r²SCAN with HSE06 band edges predicts that crystalline CuOs in contact with Al2O3, interfacial oxygen 7 nm⁻² (remark: a learned potential made the glass; doubtful) has a ΦBp of 2.451 eV.
r2SCAN meta-GGA gives CsTa2(P3O10)(PO4)2 (space group P-1) an energy above the hull (EAH) of 0.0 meV/atom, a cohesive energy per atom of 5.84 eV/atom, a theoretical density of 3.85 g/cm³ and a ΔHf (incl. SOC) of -2.584 eV/atom.
r2SCAN meta-GGA gives Ba5P (space group C2/m) a formation energy of -0.4 eV/atom.
r2SCAN meta-GGA gives Na3Y(PO4)2 (space group C2/m) a V/N of 12 Å3/atom.
MACE-MPA-0 (machine-learned potential) gives Ba2SeS (space group P4/mmm) a V/N of 35 Å3/atom.
r2SCAN meta-GGA gives La3Au8Al3 (space group C2/m) an intensity reflection coefficient at 450 nm of 52 %, an intensity reflection coefficient at 550 nm of 55 %, an intensity reflection coefficient at 633 nm of 56 % and an intensity reflection coefficient at 650 nm of 57 %.
r²SCAN shifted to the HSE06 gap predicts that Ra3Ti2O7 (space group I4/mmm) has a RI at 589 nm (polarization ⊥ c) of 2.26 and an index of refraction along c at a wavelength of 589 nm of 2.31.
DFT (PBEsol) gives Ca4AsS2Cl (space group I4/mmm) a lowest optical phonon frequency at Γ (imaginary shown as negative) of 101.9 cm-1.
r2SCAN meta-GGA predicts that Ca5Mg2Ga (space group Pbam) has a magnitude of CQ(Ga) of 18.3 MHz and a highest NQR transition frequency for Ga of 9.14 MHz.
r²SCAN+rVV10 gives CuAlSe2 (103)/AgGaS2 (103), coincidence cell 2 a W_sep of 1.63 J/m2, a minimum film–substrate interatomic distance of 2.27 Å and an interfacial dipole step Δ_dip of -0.45 eV.
r2SCAN meta-GGA predicts that Na2BaSi2O6 (space group P2_1) has a powder d_eff of 0.18 pm/V, a max. d_SHG (all polarizations parallel) of 0.35 pm/V and a Miller δ of 0.044 pm/V.
SevenNet-l3i5 (machine-learned potential) gives HfTa2TiN2 (space group Pm) a V/N of 14 Å3/atom.
r2SCAN meta-GGA gives MgGeIrO6 (space group P-31c) a bulk modulus of 142 GPa.
r2SCAN meta-GGA predicts that La2Ag4Zn3Al (space group P-4m2) has a Re(ε) at 633 nm of -10 and an imaginary relative permittivity (2nk) at 633 nm of 13.
r²SCAN+rVV10 predicts that NaCeTeS (space group R3m) has an energy above the hull (EAH) of 29 meV/atom, a cohesive energy per atom of 4.56 eV/atom, a theoretical density of 4.67 g/cm³ and a ΔHf (incl. SOC) of -1.789 eV/atom.
r2SCAN meta-GGA gives Zr8C4N3 (space group C2/m) a per-atom electron population of the occupied Zr(4d) states of 2.7, a mean energy of the filled zirconium 4d states measured from the Fermi level of -3.32 eV, a per-atom electron population of the occupied C(2p) states of 3.3, a mean energy of the filled carbon 2p states measured from the Fermi level of -3.24 eV, a per-atom electron population of the occupied N(2p) states of 4.1 and a mean energy of the filled nitrogen 2p states measured from the Fermi level of -4.55 eV.